Computed values

Within GGA-PBEsol, rock-salt indium(III) arsenide (No. 225) is found to have a unit-cell volume of 179.6 Å³ and a number of atoms in the cell of 8.